First-principles data

optB88-vdW run on ZrAl8B18 (C2/m), near configuration (remark: doubtful: it includes the strain energy of another functional's geometry) finished: E_int of the pair (< 0 for attraction) = -0.244 eV
PET-MAD-S 1.6+D3(BJ) (machine-learned potential) run on AlZn5SeTe5 (P1), long dopant–dopant distance finished: E_int of the pair (< 0 for attraction) = 0.840 eV
r2SCAN+rVV10 run on NaAl11N12 (P1), near configuration (remark: doubtful: it includes the strain energy of another functional's geometry) finished: E_int of the pair (< 0 for attraction) = -0.490 eV